First-principles data

Within r2SCAN, Bi2IrMg6 (P-62m) is found to have a ħω_p (intraband, unscreened) of 4.33 eV, a lowest unscreened intraband plasma energy over electric-field directions of 4.02 eV, a lowest plasmon energy of 13.93 eV, a total solar absorptance of an opaque surface of 46 %, a visible light transmission (VLT) through a 10 nm film of 27 % and a hyperbolic bandwidth of 0.00 eV.